Compound  Space group  Theory  Average distance from the Ta site to its 12 nearest neighbors [Å]
TaPtGe  P2_1/m, no. 11  r2SCAN meta-GGA  2.846